Simulation summary

Crystal & Space group & Case & Theory & Remark & Result & measured \\
\hline
magnesium phosphide MgP2 & P43212 & - & r²SCAN shifted to the HSE06 gap & - & ordinary index n_o at 589 nm (E ⊥ c) 2.97; refractive index n in the crystallographic c direction at λ = 589 nm 2.77 & - \\
intermetallic LiVPt6 & P4/mmm & - & r²SCAN & - & Li-site V_zz 0.03 ×10²¹ V/m²; η of the EFG at V 0.00 & - \\
nickel titanium fluoride NiTiF6 & R-3 & - & HSE06 & relaxed again to a volume 11% larger than its try's & HSE06 maximum zone-center phonon frequency without the non-analytical term correction 683 1/cm; Raman scattering efficiency of the strongest peak above 50 cm⁻¹ (HSE06) 81.1 10⁻⁹ per cm and steradian; sum of HSE06 scattering efficiencies of all Raman peaks above 50 cm⁻¹ excluding longitudinal optical phonons 116.2 10⁻⁹ per cm and steradian; fraction of the total integrated Raman intensity in the strongest peak (HSE06) 70 %; HSE06 Raman shift of the most intense line 683 1/cm & - \\
barium arsenide BaAs & P-6m2 & - & r²SCAN & - & average volume per atom 37 Å3/atom & - \\
intermetallic Zr6AgIn & Pm-3 & - & WC & - & average DOS within approximately ±0.2 eV of the Fermi level 0.949 states/eV per atom & - \\
indium phosphide InP & - & P_In-C_P pair & r²SCAN & - & complex binding energy (isolated defects minus complex) for C_P (q = -1) + P_In (q = +2) -> (C_P-P_In) (q = +1) 0.93 eV; complex binding energy (isolated defects minus complex) for C_P (q = -1) + P_In (q = +1) -> (C_P-P_In) (q = 0) 0.66 eV; complex binding energy (isolated defects minus complex) for C_P (q = -1) + P_In (q = 0) -> (C_P-P_In) (q = -1) 0.45 eV & - \\
scandium oxide Sc4O3 & Pm-3m & - & r²SCAN & - & E_form -2.7 eV atom⁻¹ & - \\
intermetallic NiCuAu6 & I4/mmm & - & r²SCAN & - & absorptive part of the interband relative permittivity at 0.5 eV 28; absorptive part of the interband relative permittivity at 0.75 eV 20; absorptive part of the interband relative permittivity at 1 eV 36; absorptive part of the interband relative permittivity at 1.25 eV 33; absorptive part of the interband relative permittivity at 1.5 eV 22; absorptive part of the interband relative permittivity at 2 eV 12 & - \\
Al(111)/NbGa3(112) stack, fit 3 & - & - & r²SCAN+rVV10 & - & work of separation 2.30 J/m2; minimum distance across the interface d_min 2.73 Å; CPD -0.266 eV & - \\
intermetallic HoAu4 & I4/m & - & r²SCAN & - & E_form -0.6 eV atom⁻¹ & - \\
Ca3GeN3 & R-3 & p-type carriers & r²SCAN with spin–orbit coupling & The undoped crystal's own electrons and holes change the coefficient by 10 μV/K or more up to 10¹⁸ per cm³ at 600 K and up to 10¹⁹ at 900 K, and the second set's often at heavier doping and lower temperature too. Those values, of which some even have their sign reversed, hang on the gap, and on giving electrons and holes the same relaxation time. r2SCAN usually makes a gap too narrow. HSE06 gives these bands a gap of 1.26 eV & maximum power factor per unit relaxation time (PF/τ) at 300 K 14 ×10¹⁰ W/(m K² s); maximum power factor per unit relaxation time (PF/τ) at 600 K 27 ×10¹⁰ W/(m K² s); maximum power factor per unit relaxation time (PF/τ) at 900 K 32 ×10¹⁰ W/(m K² s) & - \\
Ag2BeSnS4 & I-4 & - & r²SCAN+rVV10 & - & magnetic moment 0.0 μB per atom & - \\
magnesium cadmium zinc telluride Mg2CdZn2Te5 & C2 & - & r²SCAN & - & average volume per atom 32 Å3/atom & - \\
amorphous Sn47In23Ga20Zn10 oxide & - & - & r²SCAN with HSE06's shift & a learned potential made the glass & calculated Tauc gap energy E_T 2.285 eV; index of refraction (n) for 633 nm light 2.042 & - \\
P-6m2 TaN(10-11) on I4/mcm CoSn2(100) & - & - & r²SCAN+rVV10 & - & work of separation 2.46 J/m2; minimum distance across the interface d_min 2.50 Å; CPD -0.09 eV & - \\
stannite-type Cu2HgGeS4 & - & Mg_Cu center, optimal growth conditions for forming the defect & r²SCAN with HSE06 band edges & further charges may be stable & E_f(q = +1, E_F = E_VBM) -0.08 eV; E_f(q = 0, E_F = E_VBM) 1.00 eV & - \\
magnesium gold antimonide MgAuSb & - & (110)-cut slab, approximately 11 Å thick, indexed in the unit cell of the ordered structure & HSE06 & - & calculated E_gap 0.0 eV & - \\
HfZrS2Se2 & Cm & +1% uniaxial strain along [010] & HSE06+D3 & - & lowest q = 0 optical phonon frequency ν_opt (minus sign if imaginary) 61.50 1/cm & - \\
ScZrPdPt & F-43m & - & r²SCAN & - & plasma frequency 5.26 eV; rms electron group velocity at E_F 4.95 ×10⁵ m/s; figure of merit ρ_0λ 9.04 ×10⁻¹⁶ Ω m² & - \\
V3SiC & Cmcm & - & r²SCAN & - & phonon cut-off frequency ν_max 726 1/cm; ⟨ω_ph⟩ 355 1/cm; Debye temperature from the first moment of the phonon density of states 681 K; width of the largest phonon bandgap 151 1/cm; zero-point vibrational energy 66.0 meV per atom; c_V(298 K) 0.501 kJ/(kg K) & - \\
alpha-Al2O3 & R-3c & Ru_Al center & HSE06 & further charges may be stable & charge-state transition level (2+/+) referenced to the VBM 1.35 eV; charge-state transition level (2+/+) under the CBM 6.75 eV; charge-state transition level (+/0) referenced to the VBM 2.66 eV; charge-state transition level (+/0) under the CBM 5.43 eV; charge-state transition level (0/−) referenced to the VBM 4.38 eV; charge-state transition level (0/−) under the CBM 3.72 eV & - \\
In5AlP3As3 & P3m1 & - & PBEsol & - & lowest q = 0 optical phonon frequency ν_opt (minus sign if imaginary) 30.85 1/cm; lattice thermal conductivity at 300 K, averaged over x, y and z 19.30 W m-1 K-1; phonon thermal conductivity κ_ph in the plane normal to c at 300 K 22.03 W m-1 K-1; κ_l,avg (300 K, no isotope scattering) 19.35 W m-1 K-1 & - \\
chalcopyrite AgInS2 & - & - & HSE06 & - & calculated E_gap 1.5 eV & band gap = 1.9 eV (chalcopyrite, 298 K, low-temperature form) \\
CsRbK2OBr2 & I4mm & - & r²SCAN+rVV10 & - & Cs-site V_zz -12.7 ×10²¹ V/m²; η of the EFG at Cs 0.00; magnitude of the Cs quadrupole coupling constant 1.05 MHz; highest-frequency Cs NQR line 0.226 MHz; Rb-site V_zz -8.72 ×10²¹ V/m²; η of the EFG at Rb 0.00 & - \\